Computed values

| Formula | Space group | Method | Result |
|---|---|---|---|
| Sb4S3Te3 | Cm | MACE-MPA-0+D3(BJ) (machine-learned potential) | unit cell volume 552.6 Å³; number of atoms in the cell 20; volume per atom 27.63 Å³ |
| Mg2CON2 | C2/c, No. 15 | r²SCAN+rVV10 | unit cell volume (Z = 4) 272.2 Å³; volume per atom 11.34 Å³ |
| Zr2SSe3 | P1, No. 1 | r²SCAN+D3(BJ) | unit cell volume 149.4 Å³; number of atoms in the cell 6 |
| Mn6AuAs7O24 | P21/m | r²SCAN+U | unit cell volume 987.2 Å³; number of formula units Z 2 |
| Rh3Zn5 | Cmmm, No. 65 | DFT-r2SCAN | unit cell volume 214.2 Å³; number of atoms in the cell 16; volume per atom 13.39 Å³ |
| CsMgMnSb2 | P42/mmc, No. 131 | DFT-r2SCAN | unit cell volume 334.5 Å³; number of atoms in the cell 10 |
| AuCuPd | P2/m, No. 10 | DFT-PBEsol | unit cell volume (Z = 2) 86.78 Å³ |
| ScGaO3 | C2/c, No. 15 | MACE-MPA-0 (machine-learned potential) | unit cell volume (40 atoms) 484.6 Å³ |